DFT results

formula, space group, theory, result
TmMn6Ga2Sn4, "P6/mmm, hexagonal", r2SCAN, unit cell volume (Z = 1) 234.0 Å³; volume per atom 18.00 Å³
Zn3ONBr, "P3m1, trigonal", r²SCAN+rVV10, unit cell volume (6 atoms) 91.50 Å³